{"compound": "Cs3MnBr5", "space_group": "Cmcm", "method": "r2SCAN+rVV10", "magnetic moment [μB/formula unit]": 0.00}
{"compound": "RbOsCl6", "space_group": "R-3", "method": "r2SCAN+rVV10", "total magnetic moment [μB per formula unit]": 0.00}
{"compound": "MnIr5", "space_group": "P2/m", "method": "r2SCAN+SOC", "remark": "other calculations of this phase find no net moment", "total magnetization per formula unit [μB]": 2.20}
{"compound": "pyrite-type ZnSe₂", "method": "r2SCAN+rVV10", "total magnetization per formula unit [μB]": 0.00}